BiTl2CsF6 (space group R3); PET-MAD-S 1.6 (machine-learned potential); volume of the conventional unit cell (hexagonal axes, Z = 3) 666.1 Å³
Zr8B5AsN4 (space group P-3m1); DFT-r2SCAN; volume of the conventional unit cell (36 atoms) 447.8 Å³; volume per atom 12.44 Å³
NiAlP (space group F-43m); DFT-PBEsol; volume of the conventional unit cell 160.0 Å³; number of formula units Z 4
rocksalt LiCl; MACE-MPA-0 (machine-learned potential); volume of the conventional unit cell 139.3 Å³; number of formula units Z 4
AgSeO3 (space group P2_1/m); HSEsol; volume of the conventional unit cell 240.1 Å³; number of formula units Z 4
zabuyelite (Li2CO3) (space group C2/c); r²SCAN+rVV10; volume of the conventional unit cell 232.3 Å³; number of atoms in the cell 24
HgPbLi2Br6 (space group R3); r²SCAN+rVV10; volume of the conventional unit cell (hexagonal axes) 822.9 Å³; number of formula units Z 3
VAlO4 (space group P-42_1m); MACE-MPA-0 (machine-learned potential); volume of the conventional unit cell 118.8 Å³; number of formula units Z 2
cerussite (PbCO3) (space group Pnma); LAK; volume of the conventional unit cell (20 atoms) 279.6 Å³
MoWNSi (space group Pmm2); vdW-DF2; volume of the conventional unit cell (4 atoms) 55.29 Å³; volume per atom 13.82 Å³
InCuO (space group P3); DFT-r2SCAN; volume of the conventional unit cell (Z = 24) 970.6 Å³
Sc2CN (space group P4/mmm); PET-MAD-S 1.6 (machine-learned potential); volume of the conventional unit cell (Z = 1) 47.92 Å³